Calculated properties

Experiment gives GeSe2 (phase not stated) a heat capacity of 17.007 cal/(mol K) (298 K).
Task: estimate the r2SCAN+rVV10 result for germanium(IV) selenide (GeSe2) in Ibam, no. 72.
Answer: isochoric heat capacity (50 K) 29.7 J/(mol K), isochoric heat capacity (100 K) 48.9 J/(mol K), isochoric heat capacity (200 K) 65.1 J/(mol K), isochoric heat capacity (298 K) 70.2 J/(mol K), isochoric heat capacity (600 K) 73.5 J/(mol K) and isochoric heat capacity (1000 K) 74.4 J/(mol K)

Q: What does r2SCAN give for Sr2VS4 in Pnma?
A: The energy above hull is 75 meV/atom, the cohesive energy is 4.65 eV/atom, the states at Fermi level is 0.25 per eV per atom, the unenhanced Sommerfeld coefficient is 4.13 mJ/(mol K²) and the density is 3.41 g/cm³.

Task: estimate the r2SCAN+rVV10 result for amorphous Sb13As6Ge6Se75 (remark: a learned potential made the glass).
Answer: vibrational entropy at 300 K 5.26 k_B per atom and zero-point energy 24.4 meV/atom

Task: estimate the r2SCAN result for Mo2 O8 Pr1 Tl1 in P4/nnc, no. 126.
Answer: vibrational entropy (50 K) 47 J/(mol K), vibrational entropy (100 K) 113 J/(mol K), vibrational entropy (200 K) 226 J/(mol K), vibrational entropy (298 K) 311 J/(mol K), vibrational entropy (600 K) 490 J/(mol K) and vibrational entropy (1000 K) 634 J/(mol K)

Q: What does r2SCAN give for Mn1 Rh3 Sb4 Sr2 in P-4m2, no. 115?
A: The energy above hull is 54 meV/atom, the cohesive energy is 4.06 eV/atom, the states at Fermi level is 0.52 per eV per atom, the unenhanced Sommerfeld coefficient is 12.2 mJ/(mol K²), the density is 7.50 g/cm³ and the formation energy with spin-orbit coupling is -0.727 eV/atom.

Q: What does PBEsol+DMFT give for Co1 Ni1 S2 in P-4m2, no. 115 (+0.5% [100] uniaxial strain)?
A: The electronic heat capacity coefficient γ is 15.616 mJ/(mol K²).

Task: estimate the r2SCAN result for NaNd(SO4)2 in P-1.
Answer: vibrational entropy (50 K) 19 J/(mol K), vibrational entropy (100 K) 68 J/(mol K), vibrational entropy (200 K) 158 J/(mol K), vibrational entropy (298 K) 230 J/(mol K), vibrational entropy (600 K) 391 J/(mol K) and vibrational entropy (1000 K) 529 J/(mol K)

Q: What does r2SCAN give for Cr1 Cu3 Pd12 in P4/mmm, no. 123?
A: The energy above hull is 6 meV/atom, the cohesive energy is 4.11 eV/atom, the states at Fermi level is 1.15 per eV per atom, the unenhanced Sommerfeld coefficient is 43.4 mJ/(mol K²) and the density is 11.05 g/cm³.

Q: What does PBEsol+DMFT give for IrCoAl2 in P4/mmm (+3% biaxial strain in the (001) plane)?
A: The electronic heat capacity coefficient γ is 7.896 mJ/(mol K²).

Task: estimate the r2SCAN+rVV10 result for Rb1 Ta1 Te4 Tl2 in I222, no. 23.
Answer: energy above hull 94 meV/atom, cohesive energy 3.46 eV/atom, states at Fermi level 0.04 per eV per atom, unenhanced Sommerfeld coefficient 0.72 mJ/(mol K²), density 6.21 g/cm³ and formation energy with spin-orbit coupling -0.453 eV/atom

Task: estimate the PBEsol+DMFT result for Ni2 Pd1 Pt1 in P4/mmm, no. 123.
Answer: electronic heat capacity coefficient γ 39.032 mJ/(mol K²)

Task: estimate the r2SCAN result for MgNi6P4 in P-6m2.
Answer: energy above hull 26 meV/atom, cohesive energy 4.47 eV/atom, states at Fermi level 0.47 per eV per atom, unenhanced Sommerfeld coefficient 12.3 mJ/(mol K²) and density 6.41 g/cm³

Task: estimate the r2SCAN result for Y7 Zr1 in Fm-3m, no. 225.
Answer: energy above hull 121 meV/atom, cohesive energy 4.20 eV/atom, states at Fermi level 1.23 per eV per atom, unenhanced Sommerfeld coefficient 23.20 mJ/(mol K²) and density 4.60 g/cm³

Q: What does PBEsol+DMFT give for Al1 Cu1 Pd2 in Cmmm, no. 65?
A: The electronic heat capacity coefficient γ is 3.052 mJ/(mol K²).

Task: estimate the r2SCAN result for Ge3 Ni5 U1 in Pnma, no. 62.
Answer: energy above hull 10 meV/atom, cohesive energy 4.88 eV/atom, states at Fermi level 0.70 per eV per atom, unenhanced Sommerfeld coefficient 14.85 mJ/(mol K²), density 9.98 g/cm³ and formation energy with spin-orbit coupling -0.400 eV/atom

Q: What does r2SCAN give for Al1 Fe1 La4 in P-1, no. 2?
A: The energy above hull is 120 meV/atom, the cohesive energy is 4.05 eV/atom, the states at Fermi level is 0.85 per eV per atom, the unenhanced Sommerfeld coefficient is 12.00 mJ/(mol K²) and the density is 5.88 g/cm³.

Q: What does r2SCAN give for Au5 Sc4 Ti1 in P4/mmm, no. 123?
A: The energy above hull is 42 meV/atom, the cohesive energy is 4.55 eV/atom, the states at Fermi level is 0.61 per eV per atom, the unenhanced Sommerfeld coefficient is 14.4 mJ/(mol K²), the density is 10.62 g/cm³ and the formation energy with spin-orbit coupling is -0.789 eV/atom.

Q: What does r2SCAN give for As3 Ga3 Y10 in P-62m, no. 189?
A: The energy above hull is 32 meV/atom, the cohesive energy is 4.60 eV/atom, the states at Fermi level is 0.40 per eV per atom, the unenhanced Sommerfeld coefficient is 15.0 mJ/(mol K²) and the density is 5.45 g/cm³.

Task: estimate the PBEsol+DMFT result for Co4 Ir1 Ta1 in F-43m, no. 216.
Answer: electronic heat capacity coefficient γ 74.64 mJ/(mol K²)

Task: estimate the r2SCAN result for La1 Mg2 Pt2 in I4/mmm, no. 139.
Answer: energy above hull 0.0 meV/atom, cohesive energy 4.72 eV/atom, states at Fermi level 0.41 per eV per atom, unenhanced Sommerfeld coefficient 4.80 mJ/(mol K²), density 9.09 g/cm³ and formation energy with spin-orbit coupling -0.944 eV/atom

Task: estimate the r2SCAN result for BaAu2In in R-3m.
Answer: energy above hull 79 meV/atom, cohesive energy 3.46 eV/atom, states at Fermi level 0.49 per eV per atom, unenhanced Sommerfeld coefficient 4.60 mJ/(mol K²), density 9.64 g/cm³ and formation energy with spin-orbit coupling -0.639 eV/atom

Task: estimate the r2SCAN result for SrB2O4 in P21/c.
Answer: isochoric heat capacity (50 K) 11.9 J/(mol K), isochoric heat capacity (100 K) 32.9 J/(mol K), isochoric heat capacity (200 K) 68.6 J/(mol K), isochoric heat capacity (298 K) 97.3 J/(mol K), isochoric heat capacity (600 K) 144.2 J/(mol K) and isochoric heat capacity (1000 K) 162.4 J/(mol K)

Q: What does r2SCAN give for Ba1 Ga2 H2 in P-3m1, no. 164?
A: The isochoric heat capacity (50 K) is 32.0 J/(mol K), the isochoric heat capacity (100 K) is 57.5 J/(mol K), the isochoric heat capacity (200 K) is 73.5 J/(mol K), the isochoric heat capacity (298 K) is 84.5 J/(mol K), the isochoric heat capacity (600 K) is 106.0 J/(mol K) and the isochoric heat capacity (1000 K) is 116.5 J/(mol K).

Task: estimate the r2SCAN result for Ag1 Au1 O2 in I4_122, no. 98.
Answer: energy above hull 71 meV/atom, cohesive energy 3.15 eV/atom, states at Fermi level 0.14 per eV per atom, unenhanced Sommerfeld coefficient 1.28 mJ/(mol K²), density 9.38 g/cm³ and formation energy with spin-orbit coupling -0.171 eV/atom